Calculated properties

Crystal; Space group; Functional; abs(m_spin) on Mn (SOC) [Bohr magnetons]; abs(m_spin) on Pu (SOC) [Bohr magnetons]; Total spin magnetization with SOC [μB per formula unit]
RbMn2PuCl8; R32; r²SCAN+U+rVV10; 4.26; 4.60; 14.87